First-principles data

Ta2NbRu [P4/mmm] | r²SCAN | G-modulus: 96.5 GPa | tensile modulus: 254 GPa | Poisson ratio: 0.32 | density ρ: 13.7 g cm⁻³ | bulk modulus under hydrostatic loading: 231 GPa | Ranganathan–Ostoja-Starzewski anisotropy index: 0.04
PbCd₂Sb₂ [P3̄m1] | r2SCAN+rVV10 | shortest Cd–Sb distance: 2.90 Å | shortest Pb–Sb distance: 3.26 Å
PdNi₂Y₆ [Immm] | r²SCAN | mean Bader basin volume V_Bader of Y: 21.2 Å^3 | mean Bader basin volume V_Bader of Ni: 26.2 Å^3 | mean Bader basin volume V_Bader of Pd: 38.8 Å^3
CoAgS₂ [R3̄m] | HSE06 + SOC | intrinsic carrier conc. (T = 600 K): 7.1e+14 cm⁻³ | intrinsic carrier conc. (T = 900 K): 8.1e+16 cm⁻³
EuLiP₄O₁₂ [C2/c] | r²SCAN | O 2p orbital occupancy per atom: 5.0 | centre of gravity of the occupied O 2p states with respect to the top of the valence band: -2.70 eV
Rh₆SrAs₄ [P6̄m2] | r²SCAN | electron-phonon coupling strength: 0.45 | relative contribution of the three lowest phonon branches to λ: 18 % | superconducting transition temperature: 0.61 K | anisotropic superconducting transition temperature: 0.69 K | T_c^McMillan: 0.70 K | Allen–Dynes T_c: 0.72 K
RhV [Cmmm], -1.5% uniaxial strain along [010] | PBEsol | calculated band gap E_g: 0.00 eV
a-C-H (44 at.% H, balance C, density 1.779 g/cm³) | r2SCAN+rVV10 (remark: a learned potential made the glass) | tensile modulus: 104 GPa | mean number of nearest neighbours: 3.37 | mean bond distance: 1.464 Å | per-atom formation energy: 0.130 eV/atom | hydrostatic stress (compression positive): 7.5 GPa
SnPdNd [Pnma] | r²SCAN | reflectance at a wavelength of 450 nm: 39 % | reflectance at a wavelength of 550 nm: 42 % | reflectance at a wavelength of 633 nm: 44 % | reflectance at a wavelength of 650 nm: 44 %
CsH₂I [Pmmn] | SevenNet-0+D3(BJ) (machine-learned potential) (remark: doubtful: it relaxed to a cell whose proportions differ from the given one's by over 8%) | lowest optical phonon frequency at Γ (imaginary shown as negative): 12.75 1/cm
ScLuSe₂ [P3̄m1] | PET-OMat-S (machine-learned potential) | average volume per atom: 21.6 Å3/atom
Al₅GaAs₄Sb₂ [P3m1] | MACE-MPA-0 (machine-learned potential) | average volume per atom: 25.5 Å3/atom
orthorhombic W₂C(101)/cubic Ge(111) interface | r2SCAN+rVV10 | minimum interfacial distance: 2.50 Å | interface dipole: -0.37 eV
Al₂Ca₃P₄ [C2/c], at 600 K | r²SCAN | lattice thermal conductivity: 1.4 W/mK | κ_lat without phonon-isotope scattering: 1.4 W/mK | polycrystalline lattice thermal conductivity (100 nm grain size): 1.2 W/mK | thermal diffusivity of the lattice: 0.77 mm²/s | constant-volume heat capacity: 1.80 MJ/(m³ K) | heat-capacity-weighted phonon–phonon linewidth in per cent of frequency: 4.5
Cs₂SeI₆ [Fm3̄m] | r2SCAN+D3(BJ)-ATM (remark: without LO-TO splitting) | highest phonon wavenumber at q = 0 (without LO–TO splitting): 177 1/cm
CdAg₂O₄ [I4₁/a], conduction electrons | r2SCAN + SOC (remark: The undoped crystal's own electrons and holes change the coefficient by 10 μV/K or more up to 10¹⁹ per cm³ at 900 K, and the second set's often at heavier doping and lower temperature too. Those values hang on the gap, and on giving electrons and holes the same relaxation time. r2SCAN usually makes a gap too narrow. HSE06 gives these bands a gap of 2.15 eV) | Seebeck coefficient at 900 K and a carrier concentration of 1e+18 cm⁻³: -495 uV/K | Seebeck coefficient at 900 K and a carrier concentration of 1e+19 cm⁻³: -533 uV/K | Seebeck coefficient at 900 K and a carrier concentration of 1e+20 cm⁻³: -345 uV/K | Seebeck coefficient at 900 K and a carrier concentration of 1e+21 cm⁻³: -156 uV/K
ZrHSI [R3m] | r2SCAN+rVV10 | energy above the hull (EAH): 0.0 meV per atom | crystal binding energy relative to isolated atoms: 4.42 eV/atom | density ρ: 5.28 g cm⁻³ | formation enthalpy with spin-orbit coupling: -1.203 eV/atom
BeZn₃O₄ [Pmn2₁], conduction electrons | r2SCAN + SOC | Seebeck coefficient at 900 K and a carrier concentration of 1e+18 cm⁻³: -483 uV/K | Seebeck coefficient at 900 K and a carrier concentration of 1e+19 cm⁻³: -288 uV/K | Seebeck coefficient at 900 K and a carrier concentration of 1e+20 cm⁻³: -119 uV/K
AuLa₂LiO₂Te₂ [P4̄m2], +0.75% biaxial strain in the (001) plane | PBEsol | average volume per atom: 21.0 Å3/atom
hexagonal InGaO₃(0001)/benitoite-type BaTiSi₃O₉(0001) interface | r2SCAN+rVV10 | minimum interfacial distance: 1.58 Å | interface dipole: -0.92 eV
tetragonal ZrH₂(101)/monoclinic GaTe(201̄) interface | r2SCAN+rVV10 | minimum interfacial distance: 2.64 Å | interface dipole: -0.10 eV
AuWSe₄ [P2/m] | PBEsol | bulk elastic modulus: 34 GPa
CoIrNb [P6₃/mmc] | HSE06 | calculated band gap E_g: 0.00 eV
CsSr2IO6 [R3] | r²SCAN | electron effective mass: 0.68 m_0